First-principles data

TiV2W5 [I4/mmm] was studied in r²SCAN, where its E_above_hull equals 55 meV atom⁻¹, its cohesive energy E_c equals 6.76 eV atom⁻¹, its DOS(E_F) equals 0.88 per eV per atom, its bare electronic specific heat coefficient γ equals 16.72 mJ/(mol K²), its calculated density equals 14.66 g/cm³ and its ΔE_f with SOC equals -0.021 eV atom⁻¹.
Within r²SCAN, PtCu₅Ga₂ [Pbam] is found to have an E_above_hull of 24 meV atom⁻¹, a cohesive energy E_c of 4.07 eV atom⁻¹, a DOS(E_F) of 0.31 per eV per atom, a bare electronic specific heat coefficient γ of 5.84 mJ/(mol K²), a calculated density of 10.68 g/cm³ and a ΔE_f with SOC of -0.206 eV atom⁻¹.
ScPt5Al2 [I4/mmm] was studied in r²SCAN, where its E_above_hull equals 0.0 meV atom⁻¹, its cohesive energy E_c equals 6.10 eV atom⁻¹, its DOS(E_F) equals 0.18 per eV per atom, its bare electronic specific heat coefficient γ equals 3.28 mJ/(mol K²), its calculated density equals 14.81 g/cm³ and its ΔE_f with SOC equals -1.106 eV atom⁻¹.
Sr₄Bi₂N [I4/mmm] was studied in r²SCAN+rVV10, where its E_above_hull equals 55 meV atom⁻¹, its cohesive energy E_c equals 3.56 eV atom⁻¹, its DOS(E_F) equals 0.49 per eV per atom, its bare electronic specific heat coefficient γ equals 7.98 mJ/(mol K²), its calculated density equals 5.82 g/cm³ and its ΔE_f with SOC equals -1.048 eV atom⁻¹.
CoIrAsO₆ [P-31c] was studied in r²SCAN+U, where its E_above_hull equals 61 meV atom⁻¹, its DOS(E_F) equals 0.13 per eV per atom, its bare electronic specific heat coefficient γ equals 2.88 mJ/(mol K²), its calculated density equals 7.49 g/cm³ and its ΔE_f with SOC equals -1.196 eV atom⁻¹.
Within PBEsol+DMFT, ZrNb₃Ti₂Ge₄ [Amm2] is found to have a γ_el of 9.59 mJ/(mol K²).
Within PBEsol+DMFT, MoCuAl₄ [I4/mmm] is found to have a γ_el of 2.244 mJ/(mol K²).
Within r²SCAN, Cu₅Sn₄ with Pt substituted for 2 of the 15 Cu atoms is found to have a ΔV/V on formation from the elements of -6.39 %, a formation energy of -0.1303 eV/atom and an E_hull (compound itself excluded from the hull) of 0.0165 eV/atom.
NaPaSe2 [R-3m] was studied in r²SCAN+rVV10, where its E_above_hull equals 32 meV atom⁻¹, its cohesive energy E_c equals 4.84 eV atom⁻¹, its DOS(E_F) equals 0.41 per eV per atom, its bare electronic specific heat coefficient γ equals 3.92 mJ/(mol K²), its calculated density equals 6.74 g/cm³ and its ΔE_f with SOC equals -1.489 eV atom⁻¹.
Within PET-MAD, harmonic, at constant volume, on a structure that the potential relaxed and DFT didn't, Ca₃TiO₅ [P2₁/m] is found to have a harmonic phonon heat capacity at 298 K calculated with a machine-learned potential of 178.2 J/(mol K).
NiIr₂ [Immm] was studied in PBEsol+DMFT at 600 K with a fixed double counting, where its smaller of the magnetic-ion shares of the valence and conduction band edge states in DMFT, taken as 0 when no gap exists or a wide band sets it equals 0.00 % and its electronic heat capacity coefficient by DMFT equals 8.1 mJ/(mol K²).
Ta2VN3 [Amm2] was studied in PBEsol+DMFT, where its γ_el equals 0.936 mJ/(mol K²).
SmBi2O4Br [P4/mmm] was studied in r²SCAN, where its phonon entropy at 50 K equals 29.6 J/(mol K), its phonon entropy at 100 K equals 81.6 J/(mol K), its phonon entropy at 200 K equals 167.2 J/(mol K), its phonon entropy at 298 K equals 231.2 J/(mol K), its phonon entropy at 600 K equals 359.2 J/(mol K) and its phonon entropy at 1000 K equals 459.2 J/(mol K).
Within r²SCAN, YNi₄Ga₈ [I4/mmm] is found to have an E_above_hull of 63 meV atom⁻¹, a cohesive energy E_c of 3.94 eV atom⁻¹, a DOS(E_F) of 0.32 per eV per atom, a bare electronic specific heat coefficient γ of 9.9 mJ/(mol K²) and a calculated density of 7.94 g/cm³.
Within r²SCAN, HfAgZn₄ [P4/mmm] is found to have an E_above_hull of 69 meV atom⁻¹, a cohesive energy E_c of 2.63 eV atom⁻¹, a DOS(E_F) of 0.32 per eV per atom, a bare electronic specific heat coefficient γ of 4.62 mJ/(mol K²), a calculated density of 9.68 g/cm³ and a ΔE_f with SOC of -0.110 eV atom⁻¹.
Y2CoNi [P21/m] was studied in r²SCAN, where its E_above_hull equals 51 meV atom⁻¹, its cohesive energy E_c equals 4.60 eV atom⁻¹, its DOS(E_F) equals 0.53 per eV per atom, its bare electronic specific heat coefficient γ equals 4.96 mJ/(mol K²) and its calculated density equals 6.01 g/cm³.
gamma-Ce₃Al was studied in r²SCAN, where its E_above_hull equals 10 meV atom⁻¹, its cohesive energy E_c equals 4.10 eV atom⁻¹, its DOS(E_F) equals 1.78 per eV per atom, its bare electronic specific heat coefficient γ equals 16.76 mJ/(mol K²) and its calculated density equals 7.04 g/cm³. When Ce3Al (hexagonal, P63/mmc) is measured, the density is 6.342 g/cm³ (X-ray density). When Ce3Al (α, Ni3Sn type, P63/mmc) is measured, the Sommerfeld coefficient is 255.2 mJ/(mol K²) (high-temperature value, above magnetic order, specific heat).
β-BiI [C2/m] was studied in r²SCAN+rVV10, where its phonon entropy at 50 K equals 29.0 J/(mol K), its phonon entropy at 100 K equals 57.0 J/(mol K), its phonon entropy at 200 K equals 89.6 J/(mol K), its phonon entropy at 298 K equals 109.0 J/(mol K), its phonon entropy at 600 K equals 143.8 J/(mol K) and its phonon entropy at 1000 K equals 169.2 J/(mol K). Experimentally, it has a standard entropy of 29.5 cal/(mol K) (298 K).
ScFeZn4 [F-43m] was studied in r²SCAN, where its E_above_hull equals 102 meV atom⁻¹, its cohesive energy E_c equals 2.59 eV atom⁻¹, its DOS(E_F) equals 0.42 per eV per atom, its bare electronic specific heat coefficient γ equals 5.94 mJ/(mol K²) and its calculated density equals 6.80 g/cm³.
Within r²SCAN+rVV10, GeO₂-ZrO₂ glass (molar ratio 70:30) (remark: a learned potential made the glass) is found to have a vibrational entropy S_vib at 300 K of 2.26 k_B per atom and a zero-point energy of 76.0 meV atom⁻¹.
Tl₃Cr₂Cl₇ [I4/mmm] was studied in r²SCAN+U+rVV10, where its E_above_hull equals 22 meV atom⁻¹, its DOS(E_F) equals 0.16 per eV per atom, its bare electronic specific heat coefficient γ equals 4.6 mJ/(mol K²), its calculated density equals 5.22 g/cm³ and its ΔE_f with SOC equals -1.210 eV atom⁻¹.
La₄ON₃ [Pm-3m] was studied in r²SCAN, where its E_above_hull equals 13 meV atom⁻¹, its cohesive energy E_c equals 6.08 eV atom⁻¹, its DOS(E_F) equals 0.20 per eV per atom, its bare electronic specific heat coefficient γ equals 3.76 mJ/(mol K²) and its calculated density equals 7.00 g/cm³.
Within r²SCAN, harmonic, at constant volume, CsSc₂Zr₂N₅ [R-3m] is found to have a r²SCAN-calculated harmonic lattice heat capacity C_v at 298 K of 196 J/(mol K).
Sr₂CoIn₃ [P6₃/mmc] was studied in r²SCAN, where its E_above_hull equals 213 meV atom⁻¹, its cohesive energy E_c equals 2.87 eV atom⁻¹, its DOS(E_F) equals 0.52 per eV per atom, its bare electronic specific heat coefficient γ equals 7.32 mJ/(mol K²) and its calculated density equals 6.10 g/cm³.